Computed values

LaNi2PC (space group Cmcm); r²SCAN; unit cell volume 282.7 Å³; number of formula units Z 4; volume per atom 14.13 Å³
CsKCuCl4 (space group P21/m); r²SCAN+U+rVV10; unit cell volume 402.8 Å³; number of atoms in the cell 14; volume per atom 28.77 Å³
C6H2F4O2 (space group P21/c); r²SCAN+rVV10; unit cell volume (28 atoms) 283.6 Å³; volume per atom 10.13 Å³
KSrTi2O6 (space group P4/mmm); GGA-PBEsol; unit cell volume 118.8 Å³; number of atoms in the cell 10